Computed values

PET-OMat-S (machine-learned potential) run on HfTi (space group C2) finished: unit cell volume = 239.6 Å³, number of formula units Z = 6